{"compound": "PdAgAu", "space_group": "#107", "method": "r²SCAN", "field gradient's asymmetry (Pd)": 0.00, "field gradient Vzz (Ag) [×10²¹ V/m²]": -1.89, "field gradient's asymmetry (Ag)": 0.00}
{"compound": "NpPt6B2", "space_group": "#191", "method": "r²SCAN", "field gradient's asymmetry (B)": 0.00}
{"compound": "Fe6NiIr", "space_group": "#65", "method": "r²SCAN", "field gradient's asymmetry (Ni)": 0.04}
{"compound": "TaRhAu2", "space_group": "#119", "method": "r²SCAN", "field gradient's asymmetry (Ta)": 0.00, "field gradient Vzz (Rh) [×10²¹ V/m²]": -3.04, "field gradient's asymmetry (Rh)": 0.00}
{"compound": "Hf2AuC", "space_group": "#194", "method": "r²SCAN", "field gradient's asymmetry (Hf)": 0.00, "field gradient's asymmetry (C)": 0.00}